formula & symmetry & method & remark & result \\
\hline
Ge$_2$Mn$_2$Sm & I4/mmm, No. 139 & DFT-r2SCAN & 4f moments left out & magnetic moment per formula unit 0.00 μB \\
FeBaN$_{2}$ & Cmce & DFT-r2SCAN & - & net magnetic moment per formula unit 0.00 μB \\